When monoclinic NaNp₂F₈ (C2/m) is calculated with r2SCAN+U, the distance to the convex hull is 18 meV atom⁻¹, the density of states at the Fermi level is 0.79 per eV per atom, the unrenormalised electronic heat capacity coefficient is 20.5 mJ/(mol K²), the calculated density is 7.72 g/cm^3 and the Fermi-level DOS including spin-orbit effects is 0.73 per eV per atom.
When tetragonal Ni₄Rh₅ (I4/mmm) is calculated with r2SCAN, the distance to the convex hull is 35 meV atom⁻¹, the energy of cohesion is 5.06 eV per atom, the density of states at the Fermi level is 1.00 per eV per atom, the unrenormalised electronic heat capacity coefficient is 21.15 mJ/(mol K²) and the calculated density is 10.98 g/cm^3.